Li vacancy in Li2Mg2(SO4)3 (Pbcn) (in the growth that favours it most) was studied in r2SCAN with HSE06 band edges (remark: further charges may be stable), where its formation energy (EF = Eg/2) equals -1.00 eV. Antimony on a lattice site (Sb_C) in cubic diamond (carbon) (under the most favorable growth conditions for the defect) was studied in r2SCAN with HSE06 band edges (remark: further charges may be stable), where its formation energy (EF = Eg/2) equals 15.04 eV. Within r2SCAN+rVV10 with HSE06 band edges, a zinc antisite on the cadmium site (Zn_Cd) in tetragonal ordered Cd0.5Zn0.5Te (I-42d) (under the most favorable growth conditions for the defect) is found to have a formation energy (EF = Eg/2) of 0.06 eV. Within r2SCAN with HSE06 band edges, a nitrogen-for-oxygen substitution (N_O) in orthorhombic pentalithium aluminate (Li5AlO4) (Pbca) (8c position, (x, y, z) = (0.01, 0.51, 0.75), growth chemical potentials minimizing the defect's E_form) is found to have a formation energy (EF = Eg/2) of 2.02 eV. Ni on In's site in AgIn5Se8 (P-42m) (site 1b at 0.5 0.5 0.5, in the growth that favours it most) was studied in r2SCAN+rVV10 with HSE06 band edges (remark: further charges may be stable), where its formation energy (EF = Eg/2) equals 0.86 eV. I on Te's site in InGeTe3 (P-31m) (in the growth that favours it most) was studied in r2SCAN+rVV10 with HSE06 band edges, where its formation energy (EF = Eg/2) equals 0.76 eV. Within r2SCAN with HSE06 band edges, a nitrogen-for-sulfur substitution (N_S) in hexagonal scandium oxysulphide (Sc2O2S) (P6_3/mmc) (under the most favorable growth conditions for the defect) is found to have a formation energy (EF = Eg/2) of 2.61 eV. Ga vacancy in Ba2GaNbO6 (Fm-3m) (in the growth that favours it most) was studied in r2SCAN with HSE06 band edges (remark: further charges may be stable), where its formation energy (EF = Eg/2) equals 0.91 eV. Ge on In's site in CuInGeSe4 (I-4) (in the growth that favours it most) was studied in r2SCAN+rVV10 with HSE06 band edges, where its formation energy (EF = Eg/2) equals 0.56 eV. A fluorine-for-oxygen substitution (F_O) in triclinic C4H8Li2O8 (P-1) (2i site at (0.34, 0.23, 0.47), in equilibrium with the host's decomposition products) was studied in r2SCAN+rVV10 with HSE06 band edges, where its formation energy (EF = Eg/2) equals 1.34 eV. Within r2SCAN with HSE06 band edges, a cobalt-site vacancy (V_Co) in half-Heusler titanium cobalt antimonide (under the most favorable growth conditions for the defect) is found to have a formation energy (EF = Eg/2) of 0.82 eV. A cobalt-for-magnesium substitution (Co_Mg) in monoclinic ordered Mg0.75Zn0.25O (Cm) (Wyck. 2a, frac. coords. 0.25 0 0.92, most defect-favoring growth limit) was studied in r2SCAN with HSE06 band edges, where its formation energy (EF = Eg/2) equals 0.10 eV.